Calculated properties

We ran r²SCAN on Ga₃Li₃Pd₂PtZr₃ in Imm2 (remark: doubtful) and found that its static k value is 25.4.